Simulation summary

Task: estimate the r2SCAN result for Li5Mn6N6 in I4/mmm.
Answer: net magnetisation per formula unit 0.00 Bohr magnetons

Q: What does r²SCANh give for AgMg₂GaS₄ in #121?
A: The net moment is 0.00 μB/formula unit.